DFT results

monoclinic Sr3Zn2P4 (space group C2/m, No. 12) by MACE-MPA-0 (machine-learned potential) => conventional cell volume (18 atoms) 417.7 Å³, volume per atom 23.20 Å³
CaTlO6I (space group P312) by PBEsol => unit-cell volume 126.9 Å³, number of atoms in the cell 9
monoclinic CaSc2In3 (space group P2/m, No. 10) by PBEsol => cell volume 140.8 Å³, number of formula units Z 1
trigonal HfSeTe (space group P-3m1, No. 164) by LDA => cell volume V (6 atoms) 151.4 Å³, volume per atom 25.23 Å³
rhombohedral MnNi4 (space group R-3m, No. 166) by MEAM (force field) => unit cell volume (hexagonal axes, Z = 3) 168.5 Å³, volume per atom 11.23 Å³
tetragonal PtCo3CuAl3 (space group P4mm, No. 99) by PET-OMat-S (machine-learned potential) => unit cell volume 97.59 Å³, number of formula units Z 1
Sc2ZrN3 (space group Immm) by SevenNet-l3i5 (machine-learned potential) => unit cell volume (12 atoms) 141.3 Å³, volume per atom 11.77 Å³
BaSrBeAs2 (space group Cmc21) by HSE06 => volume of the unit cell 577.0 Å³, number of formula units Z 4, volume per atom 28.85 Å³
SrAu6Ge2 (space group C2/m) by r²SCAN => volume of the conventional unit cell 375.7 Å³, number of formula units Z 2, volume per atom 20.87 Å³
rhombohedral ordered Na0.8Li0.2I (space group R-3m, No. 166) by SevenNet-l3i5 (machine-learned potential) => unit cell volume (hexagonal axes) 997.2 Å³, number of atoms in the cell 30
orthorhombic Hf4PdZn (space group Cmmm, No. 65) by r²SCAN => unit cell volume 233.2 Å³, number of formula units Z 2
tetragonal MgRh2Si (space group P4/mmm, No. 123) by MACE-MPA-0 (machine-learned potential) => cell volume (Z = 1) 55.16 Å³